Simulation summary

Crystal; Theory; Result
InGaAs₂ (001) (P4̄m2) [zincblende (100)]/ZnP₂ (001) (P4₃2₁2) junction; r2SCAN+rVV10 with HSE06 band edges; "Ev(InGaAs₂) - Ev(ZnP₂) 0.913 eV; Ec(InGaAs₂) - Ec(ZnP₂) -0.653 eV"
Pm-3m BaSnO3(100) on P-3m1 BaMg2Sb2(0001); r2SCAN+rVV10 with HSE06 band edges; "Ev(BaSnO₃) - Ev(BaMg₂Sb₂) -2.91 eV; Ec(BaSnO₃) - Ec(BaMg₂Sb₂) -1.49 eV"